Computed values

[r2SCAN] cubic Fe2MnSi (space group Fm-3m): vibrational entropy at 50 K = 2.0 J/(mol K), vibrational entropy at 100 K = 15.2 J/(mol K), vibrational entropy at 200 K = 53.6 J/(mol K), vibrational entropy at 298 K = 86.0 J/(mol K), vibrational entropy at 600 K = 150.4 J/(mol K), vibrational entropy at 1000 K = 200.0 J/(mol K)
[r2SCAN] hexagonal YHf3N4 (space group P6_3/mmc): vibrational entropy at 50 K = 11.2 J/(mol K), vibrational entropy at 100 K = 47.2 J/(mol K), vibrational entropy at 200 K = 116.8 J/(mol K), vibrational entropy at 298 K = 174.4 J/(mol K), vibrational entropy at 600 K = 297.6 J/(mol K), vibrational entropy at 1000 K = 396.0 J/(mol K)